G0W0@PBEsol run on Fe3Co3Ni2 in R-3m, start: PBEsol finished: electron lifetime at 2 eV (G0W0 on PBEsol) = 2.8 fs, electron inelastic mean free path at 2 eV (G0W0 on top of PBEsol) = 1.9 nm, τh at 2 eV (G₀W₀, PBEsol starting point) = 2.9 fs, hole inelastic mean free path at 2 eV (G0W0 on top of PBEsol) = 0.5 nm, electron inelastic mean free path at 5 eV (G0W0 on top of PBEsol) = 1.2 nm, PBEsol-based G₀W₀ electron inelastic mean free path ratio (majority over minority spin) at 2 eV = 18.8